First-principles data

Q: What does r²SCAN with HSE06 band edges give for the As vacancy (V_As) in MgCdSi2As4 (I-4)?
A: The transition level above valence band (0/-1) is 0.80 eV, the transition level below conduction band (0/-1) is 1.08 eV, the transition level above valence band (-1/-2) is 1.86 eV and the transition level below conduction band (-1/-2) is 0.02 eV.